Simulation summary

| Formula | Symmetry | Method | Theoretical dE_g^dir/d ln V [eV] | d ln M/d ln V | Bulk modulus −V(∂P/∂V) [GPa] |
|---|---|---|---|---|---|
| rhombohedral WMnZn$_2$O$_6$ | R3 | r²SCAN+U | 6.02 | 0.12 | 145 |